Compound & Symmetry & Functional & Result \\
\hline
Mg3 Ni4 Sc1 & P4/mmm & MACE-MPA-0 (machine-learned potential) & unit cell volume 116.8 Å³; number of atoms in the cell 8 \\
TiScBr6 & R-3 & optB88-vdW & unit cell volume (hexagonal axes) 655.0 Å³; number of atoms in the cell 24 \\
O2 Te1 & P2_12_12_1 & r²SCAN+rVV10 & unit cell volume (24 atoms) 374.2 Å³ \\
Cu3 Si1 Te4 & I-42m & r²SCAN+rVV10 & unit cell volume (16 atoms) 404.0 Å³ \\
Cd1 Pb4 Se1 Te4 & I4/mmm & GFN1-xTB (tight binding) & unit cell volume (Z = 2) 588.3 Å³ \\
TiNb2Si5Ge & C2 & DFT-PBEsol & unit cell volume (Z = 2) 260.1 Å³; volume per atom 14.45 Å³ \\
Au2 V1 & Cmcm & MACE-MPA-0 (machine-learned potential) & unit cell volume (12 atoms) 200.9 Å³; volume per atom 16.74 Å³ \\
Hf2 O8 Si1 Zr1 & I-4 & DFT-PBEsol & unit cell volume (24 atoms) 252.5 Å³; volume per atom 10.52 Å³ \\
In3GaSe4 & P3m1 & PET-OMAD-S+D3(BJ) (machine-learned potential) & unit cell volume (8 atoms) 210.3 Å³; volume per atom 26.29 Å³ \\
Re1 S8 W3 & P-6m2 & PBE+D3(BJ) & unit cell volume 207.5 Å³; number of formula units Z 1; volume per atom 17.30 Å³ \\
C15b LaMgNi4 & - & DFT-PBE & unit cell volume 364.8 Å³; number of formula units Z 4 \\
Na2 O2 Pd1 & Immm & DFT (r2SCAN) & unit cell volume 134.5 Å³; number of atoms in the cell 10 \\